Calculated properties

At the optB88-vdW level, TiGeO4 in I-4m2, #119 shows a unit cell volume (Z = 2) of 136.1 Å³ and a volume per atom of 11.34 Å³.
At the SevenNet-l3i5 (machine-learned potential) level, Hf3P2S3 in P-62m shows a unit-cell volume (8 atoms) of 154.6 Å³.
At the r²SCAN+U level, Fr2BiCu3F11 in Pm shows a volume of the unit cell of 575.3 Å³ and a number of formula units Z of 2.
According to DFT-PBE, cubic PbHfO3 in Pm-3m has a cell volume (Z = 1) of 71.78 Å³.
According to MACE-MPA-0 (machine-learned potential), Y2Ga in I4/mcm has a cell volume V of 322.8 Å³, a number of atoms in the cell of 12 and a volume per atom of 26.90 Å³.
At the r²SCANh level, delafossite CuScO2 in R-3m, #166 shows a unit cell volume (hexagonal axes, Z = 3) of 152.0 Å³.
At the PET-OMat-S (machine-learned potential) level, ZrTi2S in Cmcm, #63 shows a unit-cell volume of 263.1 Å³ and a number of atoms in the cell of 16.
According to DFT (LDA), NiRuAl2 in P4/mmm, #123 has a volume of the conventional unit cell of 48.82 Å³ and a number of formula units Z of 1.
According to r²SCAN+U, CuMnPdO4 in Imma, #74 has a cell volume (28 atoms) of 309.4 Å³.
According to DFT-r2SCAN, Rh5Al3 in Cmmm, #65 has a cell volume V of 216.3 Å³ and a number of atoms in the cell of 16.
According to r²SCAN+U, KNiIO6 in P312, #149 has a cell volume V (9 atoms) of 129.1 Å³.
According to SevenNet-0 (machine-learned potential), SnZnO2 in P3m1, #156 has a unit cell volume (4 atoms) of 64.67 Å³ and a volume per atom of 16.17 Å³.
According to DFT-r2SCAN, Hf2ZrFe4As4 in Pm, #6 has a unit cell volume of 182.8 Å³ and a number of atoms in the cell of 11.
According to PET-OMat-S (machine-learned potential), CuNb5 in Cmmm, #65 has a volume of the unit cell of 209.7 Å³ and a number of formula units Z of 2.
According to DFT-r2SCAN, SnMoO4 in Cmmm, #65 has a cell volume V (12 atoms) of 142.1 Å³.
According to PET-OMAD-S (machine-learned potential), TaN in P-62m, #189 has a cell volume (6 atoms) of 67.47 Å³ and a volume per atom of 11.25 Å³.